First-principles data

At the DFT-r2SCAN level, Zr2SnSb3 (P-4m2) shows a volume of the conventional unit cell (Z = 1) of 145.3 Å³.

At the DFT-r2SCAN level, Ba4LuAu7F32 (P1) shows a unit cell volume of 730.0 Å³ and a number of formula units Z of 1.